{"compound": "WMoS2Te2", "system": "neutral S antisite on the Te site (STe) (next to 2 Mo and 1 W) in a sheet, supercell of 36 atoms", "method": "r2SCAN meta-GGA", "remark": "doubtful", "ionization potential [eV]": 4.52}
{"compound": "K2NaNiF6 (1 1 0) surface", "space_group": "I4/mmm, No. 139", "system": "NaNiF4-terminated, with F beneath, from the bulk band edges", "method": "r2SCAN+U", "surface ionization energy [eV]": 6.74}
{"compound": "K2Li2SnTe4", "system": "(110) film, about 9 Å thick (on the ordered crystal's own axes)", "method": "DFT (PBEsol)", "ionization potential [eV]": 5.57}
{"compound": "AgAl(SO4)2 (1 1 0) surface", "space_group": "C2/m, No. 12", "system": "terminated by half a layer of O, with S, half a layer of O and 2 O beneath, from the bulk band edges", "method": "HSE06 hybrid DFT", "surface ionization energy [eV]": 10.19}
{"compound": "K2CdCr2O8·2H2O (0 1 -1) surface", "space_group": "P-1, No. 2", "system": "KH-terminated, with O beneath, from the bulk band edges", "method": "r2SCAN meta-GGA", "surface ionization energy [eV]": 6.04}
{"compound": "Sr3ZnO4", "space_group": "Cmmm", "system": "(221) surface, ending in O over SrZn, from the bulk band edges", "method": "r2SCAN meta-GGA", "surface ionization energy [eV]": 4.11}
{"compound": "Mo5Se9Te", "space_group": "Cm, No. 8", "system": "nanosheet, 1-layer-thick film", "method": "HSE06+D3(BJ)", "remark": "doubtful", "surface ionization energy [eV]": 5.77}
{"compound": "Ag3PO4", "space_group": "C2/c", "system": "(10-1) surface, ending in half a plane of Ag over O, from the bulk band edges", "method": "r2SCAN meta-GGA", "surface ionization energy [eV]": 5.24}
{"compound": "DyCo(CN)6", "space_group": "P63/mmc", "system": "(0001) surface, ending in half a plane of Co over 3 C, from the bulk band edges", "method": "r2SCAN meta-GGA", "remark": "4f levels left out", "surface ionization energy [eV]": 7.49}
{"compound": "ScRhZn4 (1 1 0) surface", "space_group": "F-43m, No. 216", "system": "terminated by half a layer of Zn, with ScRhZn2 beneath, from the bulk band edges", "method": "r2SCAN meta-GGA", "surface ionization energy [eV]": 3.91}
{"compound": "HgZn2Se3", "space_group": "Cc", "system": "(33-1) surface, ending in Se over HgZn2Se2, from the bulk band edges", "method": "r2SCAN+rVV10", "surface ionization energy [eV]": 5.75}
{"compound": "ZnSnAsP", "space_group": "I212121", "system": "(011) surface, ending in half a plane of As over Zn, from the bulk band edges", "method": "r2SCAN meta-GGA", "surface ionization energy [eV]": 4.71}